* C10H10N2O3 (#2): r2SCAN+rVV10 electron DOS mass m_de 2.3 m_e, electron effective density of states (Nc) at 300 K 8.6e+19 cm^-3, energy difference between the first and second conduction bands 0.44 eV, effective mass of holes 3.8 m_e, hole density-of-states effective mass 5.3 m_e, effective density of states in the valence band at 300 K 3.1e+20 cm^-3
* AcAg2BSe4 (#23): r²SCAN electron DOS mass m_de 0.52 m_e, electron effective density of states (Nc) at 300 K 9.4e+18 cm^-3, energy difference between the first and second conduction bands 0.98 eV, effective mass of holes 0.38 m_e, hole density-of-states effective mass 0.39 m_e, effective density of states in the valence band at 300 K 6.1e+18 cm^-3
* Sr2InSbS5 (Cmc21): r2SCAN+rVV10 electron DOS mass m_de 1.1 m_e, electron effective density of states (Nc) at 300 K 3.1e+19 cm^-3, energy difference between the first and second conduction bands 0.00 eV, effective mass of holes 0.65 m_e, hole density-of-states effective mass 1.1 m_e, effective density of states in the valence band at 300 K 2.8e+19 cm^-3
* C14H10CdN12S2 (#15): r2SCAN+rVV10 electron DOS mass m_de 5.7 m_e, electron effective density of states (Nc) at 300 K 3.5e+20 cm^-3, energy difference between the first and second conduction bands 0.00 eV, effective mass of holes 10 m_e, hole density-of-states effective mass 12 m_e, effective density of states in the valence band at 300 K 1e+21 cm^-3
* Na4Ti5O12 (#12): r²SCAN electron DOS mass m_de 5.4 m_e, electron effective density of states (Nc) at 300 K 3.2e+20 cm^-3, energy difference between the first and second conduction bands 0.00 eV, effective mass of holes 3.8 m_e, hole density-of-states effective mass 8.7 m_e, effective density of states in the valence band at 300 K 6.5e+20 cm^-3
* double perovskite Y2NiMnO6: r2SCAN+U electron DOS mass m_de 2.7 m_e, electron effective density of states (Nc) at 300 K 1.1e+20 cm^-3, energy separation to the next conduction band of the same spin 0.00 eV, ΔE from CBM to opposite-spin CBM 0.82 eV, effective mass of holes 2.1 m_e, hole density-of-states effective mass 1.8 m_e
* Fr2Ni3S4 (#69): r2SCAN+rVV10 electron DOS mass m_de 3.7 m_e, electron effective density of states (Nc) at 300 K 1.8e+20 cm^-3, energy difference between the first and second conduction bands 0.22 eV, effective mass of holes 3.4 m_e, hole density-of-states effective mass 7.3 m_e, effective density of states in the valence band at 300 K 5e+20 cm^-3
* C6H9N7O3 (#2): r2SCAN+rVV10 electron DOS mass m_de 9.7 m_e, electron effective density of states (Nc) at 300 K 7.6e+20 cm^-3, energy difference between the first and second conduction bands 0.08 eV, effective mass of holes 4.0 m_e, hole density-of-states effective mass 4.5 m_e, effective density of states in the valence band at 300 K 2.4e+20 cm^-3
* Ac2Ti2O5S2 (I4/mmm): r²SCAN electron DOS mass m_de 2.1 m_e, electron effective density of states (Nc) at 300 K 7.5e+19 cm^-3, energy difference between the first and second conduction bands 0.03 eV, effective mass of holes 0.73 m_e, hole density-of-states effective mass 2.9 m_e, effective density of states in the valence band at 300 K 1.2e+20 cm^-3
* langasite-type Ba3Ga3NbSi2O14: r²SCAN electron DOS mass m_de 2.0 m_e, electron effective density of states (Nc) at 300 K 7.2e+19 cm^-3, energy difference between the first and second conduction bands 0.45 eV, effective mass of holes 5.6 m_e, hole density-of-states effective mass 8.3 m_e, effective density of states in the valence band at 300 K 6e+20 cm^-3
* Cu2FeCrO4 (#164): r2SCAN+U electron DOS mass m_de 5.8 m_e, electron effective density of states (Nc) at 300 K 3.5e+20 cm^-3, energy separation to the next conduction band of the same spin 0.00 eV, ΔE from CBM to opposite-spin CBM 1.39 eV, effective mass of holes 2.2 m_e, hole density-of-states effective mass 10 m_e
* Ba3NbF10 (#63): r²SCAN electron DOS mass m_de 5.2 m_e, electron effective density of states (Nc) at 300 K 3e+20 cm^-3, energy separation to the next conduction band of the same spin 0.00 eV, ΔE from CBM to opposite-spin CBM 0.30 eV, hole density-of-states effective mass 20 m_e, effective density of states in the valence band at 300 K 2.2e+21 cm^-3
* C12H18N2S4 (#14): r2SCAN+rVV10 electron DOS mass m_de 10 m_e, electron effective density of states (Nc) at 300 K 8.4e+20 cm^-3, energy difference between the first and second conduction bands 0.00 eV, effective mass of holes 4.0 m_e, hole density-of-states effective mass 3.5 m_e, effective density of states in the valence band at 300 K 1.7e+20 cm^-3
* C7H6Br2N4Zn (#14): r2SCAN+rVV10 electron DOS mass m_de 14 m_e, electron effective density of states (Nc) at 300 K 1.3e+21 cm^-3, energy difference between the first and second conduction bands 0.00 eV, effective mass of holes 3.7 m_e, hole density-of-states effective mass 8.8 m_e, effective density of states in the valence band at 300 K 6.5e+20 cm^-3
* C14H24Cl12MnN8Nb6 (Fm-3m): r2SCAN+rVV10 electron DOS mass m_de 16 m_e, electron effective density of states (Nc) at 300 K 1.6e+21 cm^-3, energy separation to the next conduction band of the same spin 0.00 eV, ΔE from CBM to opposite-spin CBM 0.01 eV, effective mass of holes 10 m_e, hole density-of-states effective mass 5.1 m_e
* spinel ZnCo2O4: r2SCAN+U electron DOS mass m_de 3.0 m_e, electron effective density of states (Nc) at 300 K 1.3e+20 cm^-3, energy difference between the first and second conduction bands 0.00 eV, effective mass of holes 4.6 m_e, hole density-of-states effective mass 17 m_e, effective density of states in the valence band at 300 K 1.8e+21 cm^-3